Pt_Al in non-crystalline Al2O3 (Δμ_Pt = Δμ_Al = 0 (each vs its fcc crystal), E_F − E_VBM = 0, site average) was studied in DFT (r2SCAN) (remark: the same calculation in HSE06 failed its lab check; a learned potential made the glass), where its E_form for charge state +1 equals 7.81 eV, its E_form for charge state 0 equals 8.74 eV, its E_form for charge state -1 equals 10.47 eV, its E_form for charge state -2 equals 13.89 eV and its E_form for charge state -3 equals 17.11 eV.
In_Ti in non-crystalline TiO2 (mean over sites, Fermi level at the valence band's top, against tetragonal In and ω-Ti) was studied in DFT (r2SCAN) (remark: the same calculation in HSE06 failed its lab check; a learned potential made the glass), where its E_form for charge state 0 equals 6.65 eV, its E_form for charge state -1 equals 7.15 eV, its E_form for charge state -2 equals 10.19 eV and its E_form for charge state -3 equals 13.11 eV.